DFT (PBEsol) gives SrPdP in No. 109 a near-Fermi-level density of states (DOS, window half-width ≈ 0.4 eV) of 0.434 states/eV per atom.
r2SCAN+D3(BJ) gives a neutral Cl vacancy (site 1 of 2) in RuCl2Br in Cc (32-atom cell) a near-Fermi-level density of states (DOS, window half-width ≈ 0.4 eV) of 0.629 states/eV per atom.
DFT (r2SCAN) gives PdSiTe in No. 29 (+3% biaxial (100) strain at constant perpendicular cell length) (remark: doubtful: the average over energy may be far from the value at the Fermi level itself, and can even change the other way) a near-Fermi-level density of states (DOS, window half-width ≈ 0.4 eV) of 0.211 states/eV per atom.
rev-vdW-DF2 gives W2TiMoTe8 in P3m1 (+0.8% uniaxial strain along [1-100]) a near-Fermi-level density of states (DOS, window half-width ≈ 0.4 eV) of 0.318 states/eV per atom, a strain-induced change in total energy of 0.405 meV atom⁻¹ and an applied uniaxial stress (σ > 0 for tension) of 0.714 GPa.